{"compound": "Ca2SbAs2", "space_group": "P4/mbm", "method": "r2SCAN+rVV10", "free-carrier plasma energy without interband screening [eV]": 3.15, "minimum unscreened ħω_p over polarizations [eV]": 2.26, "ħω of the lowest plasmon [eV]": 1.68, "optical transparency window width ΔE above the plasmon [eV]": 0.11, "−Re(ε)/Im(ε) at a wavelength of 633 nm": 0.08, "total solar absorptance of an opaque surface [%]": 42}
{"compound": "Y5MgCu4", "space_group": "P4/mmm", "method": "r²SCAN", "free-carrier plasma energy without interband screening [eV]": 4.25, "minimum unscreened ħω_p over polarizations [eV]": 3.65, "ħω of the lowest plasmon [eV]": 11.98, "−Re(ε)/Im(ε) at a wavelength of 633 nm": 0.43, "total solar absorptance of an opaque surface [%]": 40, "VLT (10 nm film) [%]": 42}
{"compound": "Ti3CoPt2", "space_group": "P4/mmm", "method": "r²SCAN", "free-carrier plasma energy without interband screening [eV]": 3.77, "minimum unscreened ħω_p over polarizations [eV]": 2.40, "ħω of the lowest plasmon [eV]": 12.55, "−Re(ε)/Im(ε) at a wavelength of 633 nm": 0.14, "total solar absorptance of an opaque surface [%]": 41, "VLT (10 nm film) [%]": 26}
{"compound": "Er5Ni2Te2", "space_group": "Cmcm", "method": "r²SCAN", "free-carrier plasma energy without interband screening [eV]": 1.68, "minimum unscreened ħω_p over polarizations [eV]": 1.32, "ħω of the lowest plasmon [eV]": 14.93, "total solar absorptance of an opaque surface [%]": 53, "VLT (10 nm film) [%]": 37, "bandwidth of hyperbolic dispersion [eV]": 0.00}
{"compound": "BaMgIn6", "space_group": "P4/mmm", "method": "r²SCAN", "free-carrier plasma energy without interband screening [eV]": 4.44, "minimum unscreened ħω_p over polarizations [eV]": 3.20, "ħω of the lowest plasmon [eV]": 10.64, "−Re(ε)/Im(ε) at a wavelength of 633 nm": 0.27, "total solar absorptance of an opaque surface [%]": 31, "VLT (10 nm film) [%]": 19}
{"compound": "EuPb2Bi", "space_group": "P4/mmm", "method": "r2SCAN+rVV10", "free-carrier plasma energy without interband screening [eV]": 5.52, "minimum unscreened ħω_p over polarizations [eV]": 4.99, "ħω of the lowest plasmon [eV]": 12.50, "−Re(ε)/Im(ε) at a wavelength of 633 nm": 0.89, "total solar absorptance of an opaque surface [%]": 25, "VLT (10 nm film) [%]": 20}
{"compound": "Na2CuSb2", "space_group": "C2/m", "method": "r2SCAN+rVV10", "free-carrier plasma energy without interband screening [eV]": 3.14, "minimum unscreened ħω_p over polarizations [eV]": 2.35, "ħω of the lowest plasmon [eV]": 13.36, "total solar absorptance of an opaque surface [%]": 60, "VLT (10 nm film) [%]": 39, "bandwidth of hyperbolic dispersion [eV]": 0.16}
{"compound": "Zr4PtZn3", "space_group": "Pmm2", "method": "r²SCAN", "free-carrier plasma energy without interband screening [eV]": 3.06, "minimum unscreened ħω_p over polarizations [eV]": 1.80, "ħω of the lowest plasmon [eV]": 14.96, "−Re(ε)/Im(ε) at a wavelength of 633 nm": 0.16, "total solar absorptance of an opaque surface [%]": 43, "VLT (10 nm film) [%]": 33}
{"compound": "HfMoAl", "space_group": "Imma", "method": "r²SCAN", "free-carrier plasma energy without interband screening [eV]": 4.32, "minimum unscreened ħω_p over polarizations [eV]": 4.07, "ħω of the lowest plasmon [eV]": 18.47, "−Re(ε)/Im(ε) at a wavelength of 633 nm": 0.15, "total solar absorptance of an opaque surface [%]": 38, "VLT (10 nm film) [%]": 20}
{"compound": "Ca3Sn", "space_group": "P63/m", "method": "r²SCAN", "free-carrier plasma energy without interband screening [eV]": 2.20, "minimum unscreened ħω_p over polarizations [eV]": 2.10, "ħω of the lowest plasmon [eV]": 10.93, "total solar absorptance of an opaque surface [%]": 52, "VLT (10 nm film) [%]": 21, "bandwidth of hyperbolic dispersion [eV]": 0.00}
{"compound": "Ca2IrGa2", "space_group": "C2/c", "method": "r²SCAN", "free-carrier plasma energy without interband screening [eV]": 3.18, "minimum unscreened ħω_p over polarizations [eV]": 2.74, "ħω of the lowest plasmon [eV]": 13.53, "−Re(ε)/Im(ε) at a wavelength of 633 nm": 0.43, "total solar absorptance of an opaque surface [%]": 43, "VLT (10 nm film) [%]": 41}
{"compound": "Ba2Sb2As", "space_group": "Immm", "method": "r2SCAN+rVV10", "free-carrier plasma energy without interband screening [eV]": 3.95, "minimum unscreened ħω_p over polarizations [eV]": 0.58, "ħω of the lowest plasmon [eV]": 10.39, "total solar absorptance of an opaque surface [%]": 51, "bandwidth of hyperbolic dispersion [eV]": 0.47}
{"compound": "Sr3Ag7Zn2", "space_group": "R-3m", "method": "r²SCAN", "free-carrier plasma energy without interband screening [eV]": 4.13, "minimum unscreened ħω_p over polarizations [eV]": 3.80, "ħω of the lowest plasmon [eV]": 8.43, "−Re(ε)/Im(ε) at a wavelength of 633 nm": 1.6, "total solar absorptance of an opaque surface [%]": 21, "VLT (10 nm film) [%]": 42}
{"compound": "Cu3Pd3Se8", "space_group": "R-3m", "method": "r²SCAN", "free-carrier plasma energy without interband screening [eV]": 2.74, "ħω of the lowest plasmon [eV]": 18.75, "−Re(ε)/Im(ε) at a wavelength of 633 nm": 0.08, "total solar absorptance of an opaque surface [%]": 44, "VLT (10 nm film) [%]": 25, "bandwidth of hyperbolic dispersion [eV]": 0.00}
{"compound": "K3Y2HfS6", "space_group": "C2/m", "method": "r²SCAN", "free-carrier plasma energy without interband screening [eV]": 2.13, "minimum unscreened ħω_p over polarizations [eV]": 1.28, "ħω of the lowest plasmon [eV]": 1.15, "optical transparency window width ΔE above the plasmon [eV]": 2.24, "total solar absorptance of an opaque surface [%]": 78, "VLT (10 nm film) [%]": 92}
{"compound": "Rh2Zn2B", "space_group": "P4/mbm", "method": "r²SCAN", "free-carrier plasma energy without interband screening [eV]": 4.93, "minimum unscreened ħω_p over polarizations [eV]": 2.91, "ħω of the lowest plasmon [eV]": 3.27, "optical transparency window width ΔE above the plasmon [eV]": 0.00, "total solar absorptance of an opaque surface [%]": 46, "VLT (10 nm film) [%]": 27}
{"compound": "indium monotelluride (InTe)", "space_group": "Fm-3m", "method": "r2SCAN+rVV10", "free-carrier plasma energy without interband screening [eV]": 6.80, "ħω of the lowest plasmon [eV]": 1.64, "interband absorption onset energy [eV]": 1.74, "optical transparency window width ΔE above the plasmon [eV]": 0.09, "total solar absorptance of an opaque surface [%]": 38, "VLT (10 nm film) [%]": 29}
{"compound": "In5Te", "space_group": "Cm", "method": "r²SCAN", "free-carrier plasma energy without interband screening [eV]": 5.19, "minimum unscreened ħω_p over polarizations [eV]": 4.16, "ħω of the lowest plasmon [eV]": 12.03, "−Re(ε)/Im(ε) at a wavelength of 633 nm": 0.74, "total solar absorptance of an opaque surface [%]": 25, "VLT (10 nm film) [%]": 16}
{"compound": "Ir2Pt", "space_group": "I4/mmm", "method": "r²SCAN", "free-carrier plasma energy without interband screening [eV]": 8.19, "minimum unscreened ħω_p over polarizations [eV]": 7.57, "−Re(ε)/Im(ε) at a wavelength of 633 nm": 0.86, "total solar absorptance of an opaque surface [%]": 20, "VLT (10 nm film) [%]": 11, "bandwidth of hyperbolic dispersion [eV]": 0.00}
{"compound": "Ti2Pd8P", "space_group": "Immm", "method": "r²SCAN", "free-carrier plasma energy without interband screening [eV]": 2.82, "minimum unscreened ħω_p over polarizations [eV]": 1.71, "total solar absorptance of an opaque surface [%]": 43, "VLT (10 nm film) [%]": 14, "bandwidth of hyperbolic dispersion [eV]": 0.00, "average interband contribution to Im(ε) in the 800–2500 nm range": 27}
{"compound": "Ho2Al3Ge4", "space_group": "Cmce", "method": "r²SCAN", "free-carrier plasma energy without interband screening [eV]": 3.72, "minimum unscreened ħω_p over polarizations [eV]": 1.88, "ħω of the lowest plasmon [eV]": 16.11, "total solar absorptance of an opaque surface [%]": 36, "VLT (10 nm film) [%]": 12, "bandwidth of hyperbolic dispersion [eV]": 0.00}
{"compound": "Mg2RuIn", "space_group": "Immm", "method": "r²SCAN", "free-carrier plasma energy without interband screening [eV]": 4.04, "minimum unscreened ħω_p over polarizations [eV]": 2.74, "ħω of the lowest plasmon [eV]": 13.83, "total solar absorptance of an opaque surface [%]": 50, "VLT (10 nm film) [%]": 36, "bandwidth of hyperbolic dispersion [eV]": 0.00}
{"compound": "Ca4PtAg2", "space_group": "R-3m", "method": "r²SCAN", "free-carrier plasma energy without interband screening [eV]": 3.47, "minimum unscreened ħω_p over polarizations [eV]": 3.26, "ħω of the lowest plasmon [eV]": 9.99, "−Re(ε)/Im(ε) at a wavelength of 633 nm": 0.91, "total solar absorptance of an opaque surface [%]": 33, "VLT (10 nm film) [%]": 50}
{"compound": "YMg9Zn3", "space_group": "C2/m", "method": "r²SCAN", "free-carrier plasma energy without interband screening [eV]": 4.68, "minimum unscreened ħω_p over polarizations [eV]": 4.00, "ħω of the lowest plasmon [eV]": 11.41, "−Re(ε)/Im(ε) at a wavelength of 633 nm": 0.95, "total solar absorptance of an opaque surface [%]": 24, "VLT (10 nm film) [%]": 17}
{"compound": "Ir5In7", "space_group": "I4mm", "method": "r²SCAN", "free-carrier plasma energy without interband screening [eV]": 3.01, "minimum unscreened ħω_p over polarizations [eV]": 1.84, "ħω of the lowest plasmon [eV]": 12.82, "−Re(ε)/Im(ε) at a wavelength of 633 nm": 0.23, "total solar absorptance of an opaque surface [%]": 42, "VLT (10 nm film) [%]": 28}
{"compound": "Ti4AuSnN2", "space_group": "P-6m2", "method": "r²SCAN", "free-carrier plasma energy without interband screening [eV]": 3.22, "minimum unscreened ħω_p over polarizations [eV]": 1.69, "ħω of the lowest plasmon [eV]": 14.85, "total solar absorptance of an opaque surface [%]": 41, "VLT (10 nm film) [%]": 19, "bandwidth of hyperbolic dispersion [eV]": 0.00}
{"compound": "Cu5In", "space_group": "Cmmm", "method": "r²SCAN", "free-carrier plasma energy without interband screening [eV]": 8.84, "ħω of the lowest plasmon [eV]": 11.14, "−Re(ε)/Im(ε) at a wavelength of 633 nm": 4.0, "total solar absorptance of an opaque surface [%]": 19, "VLT (10 nm film) [%]": 52, "bandwidth of hyperbolic dispersion [eV]": 0.00}
{"compound": "Sc4Zn3Ga", "space_group": "R-3m", "method": "r²SCAN", "free-carrier plasma energy without interband screening [eV]": 3.61, "ħω of the lowest plasmon [eV]": 13.65, "total solar absorptance of an opaque surface [%]": 48, "VLT (10 nm film) [%]": 25, "bandwidth of hyperbolic dispersion [eV]": 0.00, "average interband contribution to Im(ε) in the 800–2500 nm range": 13}
{"compound": "CaLa2GeN", "space_group": "P4/mmm", "method": "r²SCAN", "free-carrier plasma energy without interband screening [eV]": 3.37, "minimum unscreened ħω_p over polarizations [eV]": 3.21, "ħω of the lowest plasmon [eV]": 7.02, "total solar absorptance of an opaque surface [%]": 59, "VLT (10 nm film) [%]": 35, "bandwidth of hyperbolic dispersion [eV]": 0.00}
{"compound": "Co2NiInN", "space_group": "P4/mmm", "method": "r²SCAN", "free-carrier plasma energy without interband screening [eV]": 2.62, "minimum unscreened ħω_p over polarizations [eV]": 2.50, "ħω of the lowest plasmon [eV]": 15.03, "total solar absorptance of an opaque surface [%]": 54, "VLT (10 nm film) [%]": 31, "bandwidth of hyperbolic dispersion [eV]": 0.00}
{"compound": "AuGaAl", "space_group": "P42/mmc", "method": "r²SCAN", "free-carrier plasma energy without interband screening [eV]": 7.84, "minimum unscreened ħω_p over polarizations [eV]": 7.68, "ħω of the lowest plasmon [eV]": 15.15, "−Re(ε)/Im(ε) at a wavelength of 633 nm": 0.31, "total solar absorptance of an opaque surface [%]": 29, "VLT (10 nm film) [%]": 33}
{"compound": "Nb6IrPt", "space_group": "Pm-3", "method": "r²SCAN", "free-carrier plasma energy without interband screening [eV]": 3.26, "−Re(ε)/Im(ε) at a wavelength of 633 nm": 0.18, "total solar absorptance of an opaque surface [%]": 33, "VLT (10 nm film) [%]": 11, "average interband contribution to Im(ε) in the 800–2500 nm range": 69}